DFT results

CaGeS2 [Pmc2_1]
functional: r2SCAN meta-GGA
isochoric heat capacity (50 K): 24.4 J/(mol K)
isochoric heat capacity (100 K): 58.4 J/(mol K)
isochoric heat capacity (200 K): 84.8 J/(mol K)
isochoric heat capacity (298 K): 92.4 J/(mol K)
isochoric heat capacity (600 K): 98.0 J/(mol K)
isochoric heat capacity (1000 K): 99.2 J/(mol K)

Y2Mn12P7 [P-6]
functional: r2SCAN meta-GGA
energy above hull: 0.0 meV/atom
cohesive energy: 4.13 eV/atom
states at Fermi level: 0.53 per eV per atom
unenhanced Sommerfeld coefficient: 26.2 mJ/(mol K²)
density: 5.90 g/cm³

GeSbSe [Pnna]
functional: r²SCAN+rVV10
vibrational entropy (50 K): 22.2 J/(mol K)
vibrational entropy (100 K): 50.4 J/(mol K)
vibrational entropy (200 K): 92.1 J/(mol K)
vibrational entropy (298 K): 119.7 J/(mol K)
vibrational entropy (600 K): 170.7 J/(mol K)
vibrational entropy (1000 K): 208.5 J/(mol K)

a-B2O3-CaO-Al2O3 (40.6 mol% B2O3 and 4.3 mol% Al2O3, balance CaO)
functional: r²SCAN+rVV10
remark: a learned potential made the glass
vibrational entropy at 300 K: 1.84 k_B per atom
zero-point energy: 103 meV/atom

Co5Al [P-62m], -1% biaxial strain in the (0001) plane
functional: PBEsol+DMFT
electronic heat capacity coefficient γ: 62.46 mJ/(mol K²)

YMg5Ag6 [P2/m]
functional: r2SCAN meta-GGA
energy above hull: 29 meV/atom
cohesive energy: 2.70 eV/atom
states at Fermi level: 0.36 per eV per atom
unenhanced Sommerfeld coefficient: 10.1 mJ/(mol K²)
density: 6.18 g/cm³

PtGeS [Pca2_1]
functional: r2SCAN meta-GGA
isochoric heat capacity (50 K): 13.2 J/(mol K)
isochoric heat capacity (100 K): 36.3 J/(mol K)
isochoric heat capacity (200 K): 59.7 J/(mol K)
isochoric heat capacity (298 K): 67.2 J/(mol K)
isochoric heat capacity (600 K): 72.9 J/(mol K)
isochoric heat capacity (1000 K): 74.1 J/(mol K)

Y2AlSiC [P2_1/m]
functional: r2SCAN meta-GGA
energy above hull: 63 meV/atom
cohesive energy: 5.43 eV/atom
states at Fermi level: 0.34 per eV per atom
unenhanced Sommerfeld coefficient: 3.95 mJ/(mol K²)
density: 4.15 g/cm³